DFT results

Q: What does HSE06 give for Ca2PI in R-3m, rhombohedral?
A: The calculated least direct gap is 2.76 eV, the calculated band gap with spin-orbit coupling is 2.41 eV, the density is 3.31 g/cm³ and the energy above competing phases is -54 meV/atom.